First-principles data

At the DFT-PBEsol level, Li2TiF6 (space group P-31m) shows a total (electronic + ionic) dielectric constant of 10.5. At the DFT-r2SCAN level, CaYAl4 (space group No. 216) shows a formation enthalpy of -0.46 eV atom⁻¹. At the DFT-HSE06 level, K2Te2 (space group No. 194) shows a computed minimum direct energy gap of 1.50 eV, a density ρ of 3.24 g/cm3 and a signed distance to the hull of all other phases (positive above) of -22 meV per atom. At the DFT-r2SCAN level, Sc5Ni2Ga5 (space group No. 12) shows a Bader volume averaged over Sc sites of 12.0 Å3, a Bader volume averaged over Ni sites of 17.8 Å3 and a Bader volume averaged over Ga sites of 22.5 Å3. According to r²SCAN+rVV10, Y2Cl3 (space group C2/m) has an E above hull of 0.0 meV per atom, a cohesive energy (E_coh) of 4.76 eV atom⁻¹ and a density ρ of 3.69 g/cm3. At the DFT-r2SCAN level, LaZn2InAl (space group I-4m2) shows an ε′(633 nm) of 2.0 and an absorptive part ε2 of the complex permittivity for 633 nm light of 27. At the DFT (LDA) level, Mo3Ta2NbC6 (space group No. 164) shows an electronic density of states near the Fermi level (within about 0.4 eV) of 0.470 states/eV per atom. At the DFT-r2SCAN level, the interface between Hf2Ta2O9 and 4H-SiC (remark: a learned potential made the glass) shows an insulator density of 7.559 g/cm3 and an electronic dielectric constant of the gate insulator of 3.904. At the MACE-MPA-0 (machine-learned potential) level, Li2BiSbSe4 (space group No. 10) shows an atomic volume of 24.1 Å^3/atom. According to r²SCAN+U, NiSc2O5 (space group C2/m) has an atomic volume of 11.3 Å^3/atom. According to DFT-r2SCAN, S on N's site next to S on N's site in wurtzite AlN (space group P63mc) has a binding energy Eb (energy released on pairing) for (S_N–S_N)^•• from S_N^• + S_N^• of -0.59 eV, a binding energy Eb (energy released on pairing) for (S_N–S_N)^• from S_N^× + S_N^• of -0.07 eV and a binding energy Eb (energy released on pairing) for (S_N–S_N)^× from S_N^× + S_N^× of -0.02 eV. At the r²SCAN+rVV10 level, RbCdRhCl6 (space group No. 149) shows a nearest-neighbour Rh–Cl distance of 2.35 Å, a nearest-neighbour Cd–Cl distance of 2.62 Å and a nearest-neighbour Rb–Cl distance of 3.23 Å. At the DFT-r2SCAN level, MnCoRhSb (space group No. 216) shows an imaginary part of the interband dielectric function at 3 eV of 14 and an imaginary part of the interband dielectric function at 5 eV of 8.2. According to DFT-r2SCAN, Ga2B3 (space group P-1) has a density ρ of 4.63 g/cm3, a signed distance to the hull of all other phases (positive above) of 69 meV per atom, a cohesive energy (E_coh) of 4.78 eV atom⁻¹ and a DOS at EF of 0.14 per eV per atom. At the r²SCAN+U+rVV10 level, Cs2MoI2Cl4 (space group I4/mmm) shows a mean Mo spin magnetic moment including the spin polarization it induces of 2 Bohr magnetons. At the DFT-r2SCAN level, LiEuLuSe3 (space group No. 12) shows a magnitude of the Eu quadrupole coupling constant of 128 MHz, a frequency of the uppermost Eu NQR line of 38.3 MHz, an EFG Vzz (Lu) of -1.07 ×10²¹ V/m², a Lu-site field-gradient asymmetry parameter of 0.57, a magnitude of the Lu quadrupole coupling constant of 90.4 MHz and a frequency of the uppermost Lu NQR line of 18.7 MHz.